Simulation summary

Sc2ZrZn3 in P-3m1, no. 164
functional: r²SCAN
largest spin moment within a sphere: 0.31 μB